Crystal  Symmetry  System  Theory  Surface ionization energy [eV]
InAl$_3$N$_4$  Cm  (010) slab, InAl$_3$N$_4$ termination above InAl$_3$N$_4$, from the bulk band edges  r²SCAN  5.55
In$_2$TiO$_3$  Pnma  (101) slab, In termination above In and O, from the bulk band edges  r2SCAN+U  4.68
scandium oxyiodide (ScOI)  C2/m  (100) slab, I termination above I and 2 Sc, from the bulk band edges  r2SCAN+rVV10  6.03
Ag2In2Te3S  C2  (110) surface, ending in S over In, from the bulk band edges  HSE  5.82